We ran r2SCAN on Ag2Zn2SiO5 (space group C2) and found that its density is 6.04 g/cm³, its energy above competing phases is 64 meV/atom and its cohesive energy is 4.32 eV/atom.
We ran r²SCAN+rVV10 on Sn₄AsSe₃ (space group I4/mmm) and found that its bulk modulus is 60 GPa.